Calculated properties

Within r²SCAN, Co6HfLaB4 (space group Pmmm, No. 47) is found to have a total magnetic moment per atom of 0.00 μ_B/atom.